First-principles data

We ran r2SCAN + spin-orbit coupling on n-type carriers in antiperovskite Mg<sub>3</sub>BiN (remark: The undoped crystal's own electrons and holes change the coefficient by 10 μV/K or more up to 10¹⁸ per cm³ at 900 K, and the second set's often at heavier doping and lower temperature too. Those values hang on the gap, and on giving electrons and holes the same relaxation time. r2SCAN usually makes a gap too narrow. HSE06 gives these bands a gap of 0.80 eV) and found that its Seebeck coefficient S at T = 600 K and doping concentration 1e+18 cm⁻³ is -493 μV/K, its Seebeck coefficient S at T = 600 K and doping concentration 1e+19 cm⁻³ is -299 μV/K, its Seebeck coefficient S at T = 600 K and doping concentration 1e+20 cm⁻³ is -133 μV/K and its Seebeck coefficient S at T = 600 K and doping concentration 1e+21 cm⁻³ is -57 μV/K.
When holes in rhombohedral double perovskite Ba<sub>2</sub>BiTaO<sub>6</sub> is calculated with HSE06 + spin-orbit coupling, the Seebeck coefficient S at T = 600 K and doping concentration 1e+18 cm⁻³ is 591 μV/K, the Seebeck coefficient S at T = 600 K and doping concentration 1e+19 cm⁻³ is 394 μV/K, the Seebeck coefficient S at T = 600 K and doping concentration 1e+20 cm⁻³ is 208 μV/K and the Seebeck coefficient S at T = 600 K and doping concentration 1e+21 cm⁻³ is 78 μV/K.